{"compound": "Sn2AuYS4", "space_group": "#10", "method": "r2SCAN meta-GGA", "unit cell volume [Å³]": 184.1, "number of atoms in the cell": 8}
{"compound": "Ag4Co", "space_group": "Ibam", "method": "r2SCAN meta-GGA", "unit cell volume [Å³]": 330.1, "number of atoms in the cell": 20}
{"compound": "YSn3", "space_group": "P4/mmm", "method": "PET-OMat-S (machine-learned potential)", "unit cell volume (Z = 1) [Å³]": 105.5}
{"compound": "CaAs2", "space_group": "#62", "method": "PET-OMAD-S (machine-learned potential)", "unit cell volume (12 atoms) [Å³]": 265.0}
{"compound": "lithium calcium orthophosphate", "space_group": "#159", "method": "PBE0", "unit cell volume [Å³]": 494.3, "number of formula units Z": 6, "volume per atom [Å³]": 11.77}
{"compound": "Ag2AlBZrO6", "space_group": "R3m", "method": "RPBE", "unit cell volume (hexagonal axes, Z = 3) [Å³]": 470.9, "volume per atom [Å³]": 14.27}
{"compound": "LaFe2PN", "space_group": "Cmcm", "method": "r2SCAN meta-GGA", "unit cell volume (20 atoms) [Å³]": 290.0, "volume per atom [Å³]": 14.50}
{"compound": "cubic perovskite BZO", "method": "DFT (PBE)", "unit cell volume [Å³]": 75.59, "number of formula units Z": 1}
{"compound": "millerite (nickel monosulfide)", "method": "r2SCAN+D3", "remark": "D3 may have made this false", "unit cell volume (hexagonal axes, Z = 9) [Å³]": 241.0}
{"compound": "BaPd2Zn3", "space_group": "P6/mmm", "method": "r2SCAN meta-GGA", "unit cell volume (Z = 1) [Å³]": 117.2, "volume per atom [Å³]": 19.54}
{"compound": "CrBeLuO4", "space_group": "#62", "method": "r2SCAN meta-GGA", "unit cell volume (Z = 4) [Å³]": 299.9}
{"compound": "In2Ta5C3", "space_group": "#166", "method": "r2SCAN meta-GGA", "unit cell volume (hexagonal axes, 30 atoms) [Å³]": 438.3}
{"compound": "niobia", "space_group": "#85", "method": "r2SCAN meta-GGA", "unit cell volume [Å³]": 198.0, "number of atoms in the cell": 14, "volume per atom [Å³]": 14.14}
{"compound": "Sr2PbO4-type cadmium orthostannate", "method": "CHGNet 0.3.0+D3(BJ) (machine-learned potential)", "unit cell volume [Å³]": 181.5, "number of formula units Z": 2, "volume per atom [Å³]": 12.96}
{"compound": "potassium pentachlorooxorhenate(V)", "space_group": "#62", "method": "r2SCAN+rVV10", "unit cell volume [Å³]": 856.4, "number of atoms in the cell": 36}
{"compound": "YCu3P2", "space_group": "P-3m1", "method": "r2SCAN meta-GGA", "unit cell volume (6 atoms) [Å³]": 89.31}
{"compound": "LuSbO4", "space_group": "I41/a", "method": "optB86b-vdW", "unit cell volume (24 atoms) [Å³]": 292.6, "volume per atom [Å³]": 12.19}
{"compound": "Rb4Li2Gd3H11", "space_group": "I4mm", "method": "DFT (PBE)", "unit cell volume (Z = 2) [Å³]": 813.6, "volume per atom [Å³]": 20.34}
{"compound": "SrMg2AsP", "space_group": "Cmmm", "method": "MACE-MPA-0 (machine-learned potential)", "unit cell volume (20 atoms) [Å³]": 480.4}
{"compound": "CdAg2", "space_group": "#71", "method": "DFT (PBE)", "unit cell volume (Z = 2) [Å³]": 112.7}
{"compound": "Ga3AlMn2Ti2", "space_group": "#107", "method": "MACE-MPA-0 (machine-learned potential)", "unit cell volume [Å³]": 236.3, "number of formula units Z": 2}
{"compound": "cubic strontium dichloride", "method": "SevenNet-l3i5+D3(BJ) (machine-learned potential)", "unit cell volume (Z = 4) [Å³]": 337.2}
{"compound": "ordered CdPbSe0.5Te1.5", "space_group": "#156", "method": "BEEF-vdW", "unit cell volume [Å³]": 329.5, "number of atoms in the cell": 8, "volume per atom [Å³]": 41.19}
{"compound": "ordered Mg0.25Zn0.75O", "space_group": "#31", "method": "r2SCAN+rVV10", "unit cell volume (16 atoms) [Å³]": 187.4}